Computed values

Compound & Symmetry & Functional & Electronic heat capacity coefficient [mJ/(mol K²)] \\
\hline
La2Rh3Ge & R-3m & PBEsol+DMFT & 7.638 \\